Computed values

Calculations on Ni4P2U (space group No. 136) with DFT (r2SCAN) yield a principal EFG component Vzz at the Ni site of -1.56 ×10²¹ V/m², a quadrupole asymmetry parameter for nickel of 0.54, an unsigned quadrupole coupling constant (QCC) of Ni of 6.11 MHz, a maximum nickel nuclear quadrupole resonance (NQR) frequency of 3.20 MHz, a principal EFG component Vzz at the P site of -4.42 ×10²¹ V/m² and a quadrupole asymmetry parameter for phosphorus of 0.73.
Calculations on BaMg2RhIn (space group P4/mmm) with DFT (r2SCAN) yield a bulk resistivity times mean free path along the axis where the product is largest of 28.2 ×10⁻¹⁶ Ω m² and a spin polarization of the current of 12 %.
Calculations on Al2GeO (space group No. 122) with r2SCAN + spin-orbit coupling (remark: The undoped crystal's own electrons and holes change the coefficient by 10 μV/K or more up to 10²⁰ per cm³ at 300 K, up to 10²¹ at 600 K and up to 10²¹ at 900 K, and the second set's often at heavier doping and lower temperature too. Those values hang on the overlap, and on giving electrons and holes the same relaxation time. r2SCAN can close a real gap. HSE06 gives these bands no gap) yield an intrinsic Seebeck coefficient at 300 K with DOS scattering of -6 μV/K, an intrinsic Seebeck coefficient at 600 K with DOS scattering of -17 μV/K and an intrinsic Seebeck coefficient at 900 K with DOS scattering of -19 μV/K.
With MACE-MPA-0 (machine-learned potential), we obtain for Ag2CoSnS4 (space group I-4) (-1% biaxial strain in the (001) plane) a volume per atom of 23 Å3/atom.
Calculations on AgBa2In (space group No. 123) with DFT (r2SCAN) yield a per-atom electron population of the occupied Ba(5p) states of 6.0, a Ba 5p-band center vs. EF (occupied states) of -14.11 eV, a per-atom electron population of the occupied Ag(4d) states of 9.9, an Ag 4d-band center vs. EF (occupied states) of -4.65 eV, a per-atom electron population of the occupied In(5s) states of 1.7 and an In 5s-band center vs. EF (occupied states) of -4.90 eV.
With MACE-MPA-0 (machine-learned potential), we obtain for Ge2HfNi2 (space group No. 139) a lowest zone-centre optic mode frequency (negative when imaginary) of 75.22 cm⁻¹.
Calculations on F6LiNaZn2 (space group No. 15) with DFT (r2SCAN) yield a principal EFG component Vzz at the Na site of 0.83 ×10²¹ V/m², a quadrupole asymmetry parameter for sodium of 0.54, an unsigned quadrupole coupling constant (QCC) of Na of 2.08 MHz, a maximum sodium nuclear quadrupole resonance (NQR) frequency of 1.09 MHz, a principal EFG component Vzz at the Li site of -0.10 ×10²¹ V/m² and a quadrupole asymmetry parameter for lithium of 0.74.
With DFT (r2SCAN), we obtain for As4TiZr3 (space group No. 156) a C11 of 188 GPa, a C12 of 84.2 GPa, a C13 of 93.5 GPa, a C33 of 217 GPa, a C44 of 114 GPa and a C14 of 2.8 GPa.
With r2SCAN-L, we obtain for GeNi7 (space group No. 187) a mean density of states in a window of roughly ±0.2 eV centred on EF of 1.449 states/eV per atom, a spin polarization ratio near the Fermi energy of -65.19 % and a maximum atom-resolved spin moment of 0.602 μ_B.
Calculations on rhombohedral BaTiO3 (space group R3m) (+1.6% biaxial strain in the (0001) plane) with HSE06+BSE yield a binding energy of the lowest Q = 0 exciton of 0.636 eV, a lowest bright exciton energy of 3.911 eV and a BSE refractive index at 589 nm of 2.359. Experimentally, unstrained BaTiO3 (P4mm) has a refractive index of 2.4 (average index).
With DFT (r2SCAN), we obtain for FO3TiY (space group No. 12) an energy above the convex hull of 38 meV atom⁻¹, a crystal binding energy relative to isolated atoms of 6.78 eV atom⁻¹ and a density of 4.16 g/cm3.
Calculations on a complex of zirconium-site aluminum and oxygen-site chlorine in monoclinic O2Zr (space group No. 14) with hybrid DFT (HSE06) yield a net spin magnetic moment ms at defect charge 0 of 0 μ_B and a net spin magnetic moment ms at defect charge -1 of 1 μ_B.